DFT results

BiBrMgS2 in C2/m was studied in PBEsol, where its formation energy per atom equals -1.01 eV atom⁻¹.

BrCsF2 in R-3m (+1.5% (0001) biaxial strain) was studied in r²SCAN, where its unit cell dimension a equals 5.785 angstrom, its lattice parameter c equals 10.00 angstrom, its mass density equals 4.309 g/cm^3, its ⟨dNN⟩ equals 2.235 angstrom, its distance from bromine to the closest atom in its first coordination shell equals 1.969 angstrom and its longest Br bond length in the first coordination shell equals 1.969 angstrom.

BaO3Se in P2_1/m (300 K) was studied in r²SCAN, where its cutoff frequency for 50% of the phonon heat transport equals 46 1/cm and its cutoff frequency for 90% of the phonon heat transport equals 174 1/cm.

Cs2Mo3O10 in C2/c was studied in r²SCAN, where its C11 equals 27.9 GPa, its C12 equals 15.6 GPa, its C13 equals 19.3 GPa, its C22 equals 27.5 GPa, its C23 equals 14.9 GPa and its C33 equals 42.5 GPa.

Within HSE06, Cs3O2S2V(100) in Imm2 (thickness t = 9.8 Å) is found to have a surface IP of 5.04 eV.

Conduction electrons in Ba2O6SrW in R-3 was studied in r²SCAN + spin-orbit coupling, where its Seebeck coefficient (1e+18 cm⁻³ doping, 900 K) equals -734 uV/K, its Seebeck coefficient (1e+19 cm⁻³ doping, 900 K) equals -536 uV/K, its Seebeck coefficient (1e+20 cm⁻³ doping, 900 K) equals -339 uV/K and its Seebeck coefficient (1e+21 cm⁻³ doping, 900 K) equals -152 uV/K.

Ba2NbO4 in I4/mmm was studied in HSE06, where its frequency of the lowest Γ-point optical mode (negative values denote imaginary frequencies) equals 85.89 1/cm.

Within HSE06 + spin-orbit coupling, Si/Si0.5625Ge0.4375 on Si(001) is found to have a CBM of the second layer relative to the first layer of 0.149 eV, a VBM of the first layer relative to the second layer of -0.456 eV, a theoretical band gap Eg of the first layer of 1.12 eV and a theoretical band gap Eg of the second layer of 0.816 eV.

Within r²SCAN, GeRh5Ti2 in Pbam is found to have a spectral reflectance R(λ) at 450 nm of 62 %, a spectral reflectance R(λ) at 550 nm of 58 %, a spectral reflectance R(λ) at 633 nm of 58 % and a spectral reflectance R(λ) at 650 nm of 57 %.

S substituting for O (site 1 of 4) in Ba2MgO3 in C2/c (1 in 12) was studied in PBEsol, where its substitution energy E_sub equals 2.38 eV.

La2Ni4InAs3 in P-4m2 was studied in r²SCAN, where its spectral reflectance R(λ) at 450 nm equals 42 %, its spectral reflectance R(λ) at 550 nm equals 45 %, its spectral reflectance R(λ) at 633 nm equals 48 % and its spectral reflectance R(λ) at 650 nm equals 47 %.

CaLu2Ru in P4/mmm (in the unit cell of CaY2Ru) was studied in optB88-vdW, where its DOS within ~0.2 eV of EF equals 0.688 states/eV per atom.

Ge2MgRh2Y in P-3m1 was studied in r²SCAN, where its compression modulus equals 116 GPa.

Within r²SCAN+rVV10, cubic BaMoO3(100)/cubic PtP2(100) is found to have a minimum distance across the interface d_min of 2.45 angstrom and an interface dipole Δ of -1.96 eV.

Cs4ScSe8Y3 in R-3m was studied in r²SCAN+rVV10, where its electron effective mass in the ab plane equals 0.57 m0 and its effective electron mass in the c direction equals 0.71 m0.

Within r²SCAN+rVV10, Br5FrZn2 in P2_1/m is found to have an average volume per atom of 32.7 Å3/atom.

B2Co2MoW(120) in Pmn2_1 (ISPIN = 1) was studied in r²SCAN, where its surface energy σ equals 3.34 J/m^2.

Co5GaMn4(001) in P4/mmm (half a plane of Ga termination above Co) was studied in r²SCAN, where its electron work function equals 4.40 eV.

N replacing O in Mg2O4Si in Cmc2_1 (crystallographic site 4a located at 0, 0.01, 0.25) was studied in r²SCAN with HSE06 band edges (remark: further charges may be stable), where its zero-phonon line energy E_ZPL for capture of an electron by the defect with charge 0 equals 4.21 eV, its reorganisation energy λ for electron capture by a centre of charge 0 equals 1.77 eV, its mean phonon energy ħω for electron capture at q = 0 equals 78 meV, its lower bound on the Huang–Rhys factor S for electron capture in charge state 0 equals 22.6 and its vertical emission energy for radiative electron capture by the 0 state equals 2.44 eV.

F6MgV(101) in P-1 (F termination above 2 F, from the bulk band edges) was studied in HSE06, where its surface IP equals 9.25 eV.

Within r²SCAN, Ge3Mn5(0001) in P6_3/mcm (half a plane of Mn termination above Mn3Ge3) is found to have an electron work function of 3.99 eV.

CrMo2Se2Te4 in R3m was studied in r²SCAN+rVV10, where its formation energy per atom equals -0.37 eV atom⁻¹.

Mg vacancy in Mg3TeO6 in R-3 was studied in r²SCAN with HSE06 band edges, where its E(−1/−2) - E_VBM equals 2.47 eV and its E_CBM - E(−1/−2) equals 2.63 eV.

Within r²SCAN, Co2Ga in I4/mmm is found to have an average Bader charge of Co of -0.11 e and an average Bader charge of Ga of 0.21 e.

Zn replacing In in In2Se3 in Cc (crystallographic site 4a located at 0.03, 0.26, 0.5) was studied in HSE06 (remark: further charges may be stable), where its acceptor ionization energy (0/−1) equals 0.18 eV and its E_CBM - E(0/−1) equals 1.30 eV.

Within r²SCAN+rVV10, Au2P2Se6Tl2 in C2/m is found to have a C11 of 40.6 GPa, a C12 of 17.1 GPa, a C13 of 26.3 GPa, a C22 of 51.4 GPa, a C23 of 11.7 GPa and a C33 of 82.0 GPa.

C20H30N8O8 in P-1 was studied in r²SCAN+rVV10, where its slope of Eg versus pressure equals -210 meV/GPa, its theoretical bandgap volume deformation potential αV equals 2.18 eV, its theoretical volume deformation potential of the minimum direct band gap equals 1.99 eV and its inverse volume compressibility equals 10.4 GPa.

BiSb in P2/m was studied in r²SCAN+rVV10, where its Vzz at the Bi nucleus equals -11.8 ×10²¹ V/m², its EFG asymmetry parameter η at the Bi site equals 0.40, its magnitude of the Bi quadrupole coupling constant equals 120 MHz, its highest Bi NQR frequency equals 19.8 MHz, its Vzz at the Sb nucleus equals -7.49 ×10²¹ V/m² and its EFG asymmetry parameter η at the Sb site equals 0.83.

Within r²SCAN, α-Al2Ca3N4(001) (N termination above Ca) is found to have a N surface-atom displacement along the outward normal, referenced to the slab center of -0.05 angstrom.

When Ni5Si2 (hexagonal, P321) is measured, the density is 7.58 g/cm³. Ni5Si2 in Cccm was studied in r²SCAN, where its shear modulus equals 62.3 GPa, its Young's modulus of elasticity equals 171 GPa, its Poisson's ratio σ equals 0.37, its mass density equals 7.66 g/cm^3, its inverse volume compressibility equals 220 GPa and its universal anisotropic index equals 1.4.

Cu2GaInSe4(101) in I-4 (Se termination above Ga, from the bulk band edges) was studied in r²SCAN, where its E_vac − E_CBM equals 4.85 eV.

Within r²SCAN, BaCuO2 in P3_121 is found to have a Cu–O nearest-neighbor distance of 1.86 angstrom and a Ba–O nearest-neighbor distance of 2.67 angstrom.